Simulation summary

| Crystal | Space group | Case | Method | Remark | Result |
|---|---|---|---|---|---|
| InSiSe3 | P-31m | F on Se's site | hybrid DFT (HSE06) | further charges may be stable | transition level (−/+) above E$_{v}$ 1.58 eV; transition level (−/+) below E$_{c}$ 0.06 eV |
| Au$_{8}$Mg$_{3}$ | C2/m, no. 12 | - | PET-OMat-S (machine-learned potential) | without LO-TO splitting | highest phonon wavenumber at q = 0 (without LO–TO splitting) 246 cm^-1 |